Computed values

- C16H15N3S2 (P-1): r2SCAN+rVV10 electron DOS effective mass 3.9 m_0, 300 K effective density of conduction-band states NC 1.9e+20 cm^-3, energy of the next conduction band above the lowest one 0.03 eV, mh* 5.9 m_0, m*_DOS,h 6.9 m_0, effective valence band density of states (300 K) 4.5e+20 cm^-3
- niobium tantalum tungsten titanium oxide glass (Nb₀.₄₄Ta₀.₂₁W₀.₁₈Ti₀.₁₇O₂.₅₀₅): r2SCAN+rVV10 (remark: a learned potential made the glass) ρ 4.930 g cm⁻³, modulus of elasticity 64.707 GPa, average cation coordination number 5.420, mean bond length 1.924 angstrom, formation energy per atom -2.805 eV per atom
- alpha-BeBr₂: PET-OMat (a learned potential that was trained on PBE), at its own relaxed structure and not DFT's ΔHf -1.06 eV per atom; vs observed: formation enthalpy -356 kJ/mol, or -1.23 eV/atom (298 K)
- BaSrZn₂O₂Te₂ (P3m1, #156), calculated at 300 K: r²SCAN median MFP of heat-carrying phonons 23 nm, median group velocity of heat-carrying phonons 1.7 km/s, median lifetime of heat-carrying phonons 13 ps